Calculated properties

Q: What does an optimally tuned hybrid (PBE-based) give for Sc2O2(SO4) [I222]?
A: The calculated excess of the least direct gap over the band gap, by the optimally tuned hybrid is 0.44 eV, the tuned share of exact exchange at short range is 34.4 % and the spread of the Wannier function that it's tuned on is 1.50 Å².

Task: estimate the an optimally tuned hybrid (PBE-based, with a spin-orbit correction) result for RbGaSn2O6 [C2/m].
Answer: calculated excess of the least direct gap over the band gap, by the optimally tuned hybrid 0.05 eV

Task: estimate the an optimally tuned hybrid (PBE-based) result for NaCl-type KH.
Answer: calculated excess of the least direct gap over the band gap, by the optimally tuned hybrid 0.00 eV, tuned share of exact exchange at short range 46.8 % and spread of the Wannier function that it's tuned on 1.65 Å²

Task: estimate the an optimally tuned hybrid (PBE-based, with a spin-orbit correction) result for CaBiS2I [C2/m].
Answer: calculated excess of the least direct gap over the band gap, by the optimally tuned hybrid 0.06 eV

Q: What does an optimally tuned hybrid (PBE-based, with a spin-orbit correction) give for cubic BaSnO3 [Pm-3m]?
A: The calculated excess of the least direct gap over the band gap, by the optimally tuned hybrid is 0.38 eV.

Q: What does an optimally tuned hybrid (PBE-based, with a spin-orbit correction) give for RbB5C [Pm]?
A: The calculated excess of the least direct gap over the band gap, by the optimally tuned hybrid is 0.02 eV.

Q: What does an optimally tuned hybrid (PBE-based) give for Na4Al3Ti3O12Cl [P-43n]?
A: The calculated excess of the least direct gap over the band gap, by the optimally tuned hybrid is 0.00 eV, the tuned share of exact exchange at short range is 30.4 % and the spread of the Wannier function that it's tuned on is 1.03 Å².

Q: What does an optimally tuned hybrid (PBE-based, with a spin-orbit correction) give for Bi2NbO4(AsO4) [I-4]?
A: The calculated excess of the least direct gap over the band gap, by the optimally tuned hybrid is 0.14 eV.